We ran DFT (r2SCAN) on the (210) surface of ZrRhP [Pnma] (top layer P, then Zr) and found that its tensile surface stress averaged over directions is 1.9 N/m.

We ran DFT (r2SCAN) on Fe₃NiAs₄ [Pm] and found that its field gradient Vzz (Ni) is 1.24 ×10²¹ V/m², its field gradient's asymmetry (Ni) is 0.77, its quadrupole coupling size (Ni) is 4.86 MHz and its highest NQR line (Ni) is 2.66 MHz.

We ran DFT (LDA) on Ga₂Al₂PSb₃ [C2] (on the lattice of Ga2Al2AsSb3) and found that its computed smallest direct gap is 0.543 eV.

We ran r2SCAN+U on RaMnO₂ [P3₁21] and found that its distance to the next valence band of its spin is 0.00 eV.

We ran hybrid DFT (HSE06) on Au₃Cu [P4/mmm] (remark: without LO-TO splitting) and found that its highest zone-center phonon frequency is 184 cm-1.

When Sc₃MgSi [P4/nmm] is calculated with DFT (r2SCAN) (remark: the magnetic order is undecided), the largest atomic moment is 0.12 μB, the magnetisation is 0.04 T, the size of the spin polarisation at Fermi level is 21 % and the lead of parallel spins over the best other order is 3 meV per magnetic atom.

We ran hybrid DFT (HSE06) on the (001) surface of BaB₄O₇ [Pnma] (top layer 4 O, then BaB₄O₃, from the bulk band edges) and found that its surface electron affinity is -0.58 eV.

We ran r2SCAN+U on Ni₂GaSbO₆ [R3] and found that its bulk modulus is 203 GPa.

We ran DFT (r2SCAN) on Mg₇In₂Ga [P3m1] and found that its field gradient Vzz (Ga) is -0.46 ×10²¹ V/m², its field gradient's asymmetry (Ga) is 0.00, its quadrupole coupling size (Ga) is 1.91 MHz and its highest NQR line (Ga) is 0.954 MHz.

When GaCrAsO₆ [P4₂nm] is calculated with r2SCAN+U, the site moments (Cr) is 1.76 μB.

When TaTiC₂ [Pmmn] is calculated with PET-OMAD-S (machine-learned potential), the shear modulus (Hill average) is 166.1 GPa, the Young's modulus (Hill average) is 412.3 GPa, the Poisson's ratio (Hill average) is 0.241, the longitudinal speed of sound in a polycrystal is 6.954 km/s, the transverse speed of sound in a polycrystal is 4.062 km/s and the elastic Debye temperature is 614.0 K.

When KCeNiS3 [Cmcm] is calculated with r2SCAN + spin-orbit coupling, the spin magnetisation is 0.08 T.